crystal; symmetry; method; rms displacement at 298 K (Li, c) [Å]; rms displacement at 298 K (Li, perpendicular to c) [Å]; rms displacement at 298 K (Ru, c) [Å]; rms displacement at 298 K (Ru, perpendicular to c) [Å]; rms displacement at 298 K (F, c) [Å]; rms displacement at 298 K (F, perpendicular to c) [Å]
Li2RuF6; P4_2/mnm; r2SCAN; 0.114; 0.129; 0.075; 0.077; 0.101; 0.113